First-principles data

TaMoO4 (I41md); r2SCAN+U and HSE06; strongest infrared line wavenumber 666 cm⁻¹; IIR of the strongest band 2913 km/mol; total integrated IR intensity 9185 km/mol; highest polar LO phonon frequency 819 cm⁻¹
Cs2KMnF6 (I4/mmm, no. 139); r2SCAN+U and HSE06; strongest infrared line wavenumber 544 cm⁻¹; IIR of the strongest band 926 km/mol; total integrated IR intensity 1994 km/mol; highest polar LO phonon frequency 597 cm⁻¹
Bi3AlS6 (Cmc2_1, no. 36); r2SCAN+rVV10 and r2SCAN; strongest infrared line wavenumber 72 cm⁻¹; IIR of the strongest band 1435 km/mol; total integrated IR intensity 8377 km/mol; highest polar LO phonon frequency 480 cm⁻¹
Ca2AlMoO6 (P2_1/c, no. 14); r2SCAN+U and HSE06; strongest infrared line wavenumber 334 cm⁻¹; IIR of the strongest band 1421 km/mol; total integrated IR intensity 11834 km/mol; highest polar LO phonon frequency 809 cm⁻¹
YScW2N6 (C2/c, no. 15); DFT-r2SCAN; strongest infrared line wavenumber 730 cm⁻¹; IIR of the strongest band 5224 km/mol; total integrated IR intensity 18634 km/mol; highest polar LO phonon frequency 1054 cm⁻¹
Na4NiTeO6 (P-1, no. 2); r2SCAN+U and HSE06; strongest infrared line wavenumber 401 cm⁻¹; IIR of the strongest band 864 km/mol; total integrated IR intensity 4760 km/mol; highest polar LO phonon frequency 700 cm⁻¹
PbFCl-type NdSeF; DFT-r2SCAN; strongest infrared line wavenumber 199 cm⁻¹; IIR of the strongest band 332 km/mol; total integrated IR intensity 1068 km/mol; highest polar LO phonon frequency 393 cm⁻¹
GaTe (R3m, no. 160); r2SCAN+rVV10 and r2SCAN; strongest infrared line wavenumber 181 cm⁻¹; IIR of the strongest band 184 km/mol; total integrated IR intensity 201 km/mol; highest polar LO phonon frequency 287 cm⁻¹